NiMnP4 (space group P2/m); DFT-r2SCAN; stiffness coefficient c44 98.0 GPa; stiffness coefficient c55 178 GPa; stiffness coefficient c66 176 GPa; stiffness coefficient c15 1.3 GPa; stiffness coefficient c25 -13.1 GPa; stiffness coefficient c35 -1.1 GPa
In4PdIrY2 (space group Amm2); DFT-r2SCAN; stiffness coefficient c44 29.6 GPa; stiffness coefficient c55 50.5 GPa; stiffness coefficient c66 75.4 GPa
O2SnF5 (space group C2); r²SCAN+rVV10; stiffness coefficient c11 34.3 GPa; stiffness coefficient c12 5.3 GPa; stiffness coefficient c13 16.7 GPa; stiffness coefficient c22 175 GPa; stiffness coefficient c23 6.7 GPa; stiffness coefficient c33 40.8 GPa
CrNi3P4 (space group Pm); DFT-r2SCAN; stiffness coefficient c44 79.8 GPa; stiffness coefficient c55 109 GPa; stiffness coefficient c66 103 GPa; stiffness coefficient c15 -1.0 GPa; stiffness coefficient c25 0.0 GPa; stiffness coefficient c35 3.6 GPa
Zr3TaCo8 (space group R3m); DFT-r2SCAN; stiffness coefficient c11 288 GPa; stiffness coefficient c12 133 GPa; stiffness coefficient c13 119 GPa; stiffness coefficient c33 310 GPa; stiffness coefficient c44 73.4 GPa; stiffness coefficient c14 -14.2 GPa
RuCoMg2Ge2 (space group Ibam); DFT-r2SCAN; stiffness coefficient c11 199 GPa; stiffness coefficient c12 71.7 GPa; stiffness coefficient c13 46.5 GPa; stiffness coefficient c22 171 GPa; stiffness coefficient c23 69.5 GPa; stiffness coefficient c33 165 GPa
C14H14CdN2O5 (space group P-1); r²SCAN+rVV10; stiffness coefficient c44 13.3 GPa; stiffness coefficient c55 7.3 GPa; stiffness coefficient c66 8.6 GPa; stiffness coefficient c14 -2.4 GPa; stiffness coefficient c15 3.0 GPa; stiffness coefficient c16 7.2 GPa
Al3LaCaO7 (space group Cmm2); DFT-r2SCAN; stiffness coefficient c11 215 GPa; stiffness coefficient c12 69.0 GPa; stiffness coefficient c13 63.9 GPa; stiffness coefficient c22 246 GPa; stiffness coefficient c23 78.9 GPa; stiffness coefficient c33 200 GPa
C18H20N2O4S2 (space group P-1); r²SCAN+rVV10; stiffness coefficient c45 4.7 GPa; stiffness coefficient c46 -9.0 GPa; stiffness coefficient c56 -7.1 GPa
Ba2AlTaO6 (barium aluminum tantalate) (space group R-3m); DFT-r2SCAN; stiffness coefficient c11 245 GPa; stiffness coefficient c12 94.7 GPa; stiffness coefficient c13 70.1 GPa; stiffness coefficient c33 319 GPa; stiffness coefficient c44 53.5 GPa; stiffness coefficient c14 6.8 GPa
Cu2Ba3O5 (space group Immm); DFT-r2SCAN; stiffness coefficient c44 53.5 GPa; stiffness coefficient c55 35.9 GPa; stiffness coefficient c66 49.1 GPa
Cs2Ag2Ni(SCN)6·2H2O (space group P21/c); r²SCAN+rVV10; stiffness coefficient c11 21.8 GPa; stiffness coefficient c12 16.6 GPa; stiffness coefficient c13 10.8 GPa; stiffness coefficient c22 38.5 GPa; stiffness coefficient c23 17.4 GPa; stiffness coefficient c33 17.7 GPa
AgCO2 (disilver oxalate) (space group P21/c); DFT-r2SCAN; stiffness coefficient c11 43.4 GPa; stiffness coefficient c12 68.0 GPa; stiffness coefficient c13 26.4 GPa; stiffness coefficient c22 179 GPa; stiffness coefficient c23 51.9 GPa; stiffness coefficient c33 124 GPa
Al2Sc3Ge4 (space group C2/m); DFT-r2SCAN; stiffness coefficient c44 79.6 GPa; stiffness coefficient c55 59.3 GPa; stiffness coefficient c66 57.9 GPa; stiffness coefficient c15 12.5 GPa; stiffness coefficient c25 1.1 GPa; stiffness coefficient c35 11.3 GPa
AgCo6Y12 (space group Im-3); DFT-r2SCAN; stiffness coefficient c11 73.7 GPa; stiffness coefficient c12 36.0 GPa; stiffness coefficient c44 27.6 GPa
Ba2Au2Zn3 (space group C2/m); DFT-r2SCAN; stiffness coefficient c46 3.9 GPa
Hf8C3N2 (space group C2/m); DFT-r2SCAN; stiffness coefficient c44 70.7 GPa; stiffness coefficient c55 81.1 GPa; stiffness coefficient c66 139 GPa; stiffness coefficient c15 21.0 GPa; stiffness coefficient c25 -11.5 GPa; stiffness coefficient c35 2.3 GPa
V2SnSrO8 (space group C2/c); DFT-r2SCAN; stiffness coefficient c46 11.2 GPa
CuFe2As2O10H2 (space group P-1); r²SCAN+U; stiffness coefficient c24 7.5 GPa; stiffness coefficient c25 -8.6 GPa; stiffness coefficient c26 9.7 GPa; stiffness coefficient c34 3.2 GPa; stiffness coefficient c35 -13.5 GPa; stiffness coefficient c36 0.6 GPa
CuSeS (space group Pmn21); DFT-r2SCAN; stiffness coefficient c44 51.1 GPa; stiffness coefficient c55 22.0 GPa; stiffness coefficient c66 32.5 GPa
AgF3 (space group Im-3); DFT-r2SCAN; stiffness coefficient c11 51.8 GPa; stiffness coefficient c12 2.0 GPa; stiffness coefficient c44 10.3 GPa
InAlS2 (space group C2/m); r²SCAN+rVV10; stiffness coefficient c11 54.3 GPa; stiffness coefficient c12 13.9 GPa; stiffness coefficient c13 21.0 GPa; stiffness coefficient c22 28.6 GPa; stiffness coefficient c23 9.6 GPa; stiffness coefficient c33 84.4 GPa
C22H30FeO4 (space group P-1); r²SCAN+rVV10; stiffness coefficient c44 7.6 GPa; stiffness coefficient c55 5.3 GPa; stiffness coefficient c66 8.2 GPa; stiffness coefficient c14 -1.5 GPa; stiffness coefficient c15 -0.3 GPa; stiffness coefficient c16 0.5 GPa
Sn3Rh2La2 (space group C2/m); DFT-r2SCAN; stiffness coefficient c44 47.1 GPa; stiffness coefficient c55 34.2 GPa; stiffness coefficient c66 28.2 GPa; stiffness coefficient c15 8.4 GPa; stiffness coefficient c25 -11.5 GPa; stiffness coefficient c35 12.9 GPa